DFT results

Ga$_2$NP in Pmn2$_1$, orthorhombic | PBEsol | unit cell volume (Z = 2) 122.1 Å³
Sc$_3$Mn$_2$Zn in P4/mmm, tetragonal | AM05 | volume of the conventional unit cell (6 atoms) 100.0 Å³
TiAl$_2$ in Cmmm, orthorhombic | PBE | unit-cell volume 191.6 Å³ | number of formula units Z 4 | volume per atom 15.96 Å³
Mg$_3$PAs in Cmme, orthorhombic | r2SCAN | unit-cell volume (Z = 4) 446.6 Å³ | volume per atom 22.33 Å³
PbS (lead sulfide) in P4/nnc, tetragonal | optB86b-vdW | unit cell volume 1072 Å³ | number of formula units Z 20
HfZr$_4$C$_4$As in I4/mmm, tetragonal | N12 | unit cell volume 275.9 Å³ | number of formula units Z 2
AsN$_2$F$_5$ in Immm, orthorhombic | rVV10 | unit cell volume 251.5 Å³ | number of formula units Z 2
AlSi$_4$C$_4$N in R3m, rhombohedral | HSEsol | conventional cell volume (hexagonal axes, Z = 3) 306.3 Å³
TmHg$_3$ in P6$_3$/mmc, hexagonal | r2SCAN | unit-cell volume (Z = 2) 181.5 Å³
LiGaO2 in Pna21 | PBEsol | cell volume V 172.1 Å³ | number of atoms in the cell 16 | volume per atom 10.76 Å³
CsAlSeS in Ama2, orthorhombic | r2SCAN | unit-cell volume 584.2 Å³ | number of atoms in the cell 16 | volume per atom 36.51 Å³
SOD-magnesium oxide | LDA | unit cell volume 169.1 Å³ | number of formula units Z 6
Y$_2$CoVN$_4$ in C2/m, monoclinic | HSE06 | cell volume (Z = 4) 375.0 Å³ | volume per atom 11.72 Å³
TiSSe in P-3m1 | PBE+D3(BJ) | cell volume (6 atoms) 115.0 Å³ | volume per atom 19.16 Å³
Zr2VTe4 in P-1 | PBEsol | volume of the unit cell (7 atoms) 172.6 Å³
Ba3In2O5Cl2 in I4/mmm | r2SCAN | conventional cell volume (Z = 2) 454.8 Å³
Ca$_5$Ga$_4$Sn in P4/mmm, tetragonal | HSE06 | cell volume V 256.1 Å³ | number of atoms in the cell 10
gamma-gallium selenide in R3m, rhombohedral | r²SCAN+D3(BJ) | conventional cell volume (hexagonal axes) 294.0 Å³ | number of atoms in the cell 12
Ti$_2$SiB in P6$_3$/mmc, hexagonal | r2SCAN | unit cell volume 111.3 Å³ | number of atoms in the cell 8
SiCl$_3$ in R$\bar{3}$, rhombohedral | LDA | cell volume V (hexagonal axes, Z = 6) 619.5 Å³
La$_2$Li$_2$HfZrPt$_4$ in C222, orthorhombic | SevenNet-0 (machine-learned potential) | volume of the conventional unit cell (20 atoms) 425.0 Å³
NbRh$_2$Co in P4/mmm, tetragonal | PBEsol | unit-cell volume (Z = 1) 53.50 Å³
In$_2$BAlN$_4$ in Pm, monoclinic | PBE | unit-cell volume 96.66 Å³ | number of atoms in the cell 8
LiAgI$_2$ in I4$_1$/amd, tetragonal | r²SCAN+rVV10 | conventional cell volume 441.3 Å³ | number of atoms in the cell 16